Computed values

crystal; symmetry; theory; result
cubic CaFe₄Au₃O₁₂; Im3̄; r2SCAN+U; volume 10.9 Å³ per atom
triclinic Na(H₂SO₄)(HSO₄); P1; r2SCAN+rVV10; magnetic moment 0.00 μB per atom